First-principles data

- P4/mmm NbRu(101) on P42/mnm MgSb2O6(100): r2SCAN+rVV10 shortest interatomic distance across the interface 2.11 Å, interface dipole potential -1.55 eV
- BeAgVO4 (space group I-4, No. 82): HSE06 cell volume per atom 13.1 Å3/atom
- La2Al2GeS8 (space group Cmc2_1, No. 36): r2SCAN n (E ∥ a) 2.447, nb 2.466, refractive index for polarisation parallel to the c-axis 2.393
- LaPdCuSb2 (space group P4/nmm, No. 129): r2SCAN spectral reflectance R(λ) at 450 nm 52 %, spectral reflectance R(λ) at 550 nm 51 %, spectral reflectance R(λ) at 633 nm 54 %, spectral reflectance R(λ) at 650 nm 54 %
- Cd3SSeTe (space group P3m1, No. 156): PBEsol (remark: without LO-TO splitting) highest-frequency Γ mode without LO–TO splitting 267 cm^-1
- thiourea (space group P2_1/c, No. 14), at 2 GPa: HSE06+D3 calculated direct band gap 5.482 eV, hole effective mass (harmonic mean over directions) 2.230 mₑ
- Sr2Cu2ZnAl (space group Ibam): r2SCAN worst-axis resistivity scaling figure of merit ρ0 × λ 34.5 ×10⁻¹⁶ Ω m²
- Ti2Cr4Al3C3 (space group C2/c): r2SCAN single-crystal elastic constant C44 127 GPa, single-crystal elastic constant C55 126 GPa, single-crystal elastic constant C66 134 GPa, single-crystal elastic constant C15 0.8 GPa, single-crystal elastic constant C25 -0.1 GPa, single-crystal elastic constant C35 -3.1 GPa
- La4BiAs2Se (space group P2/m, No. 10): r2SCAN+rVV10 worst-axis resistivity scaling figure of merit ρ0 × λ 32.7 ×10⁻¹⁶ Ω m²
- Na3Zn2RuO6 (space group C2/m, No. 12): r2SCAN conduction-band effective mass along b 1.5 mₑ, me*[100] 4.2 mₑ
- SrFeGe3 (space group I4mm): r2SCAN with spin–orbit coupling MCA constant -1.01 MJ/m³, MCA energy -0.63 meV per magnetic atom
- Y4AsTe2Se (space group P2/m, No. 10), (111) slab, terminated by 2 Y, with AsTe2Se beneath: r2SCAN+rVV10 workfunction 2.97 eV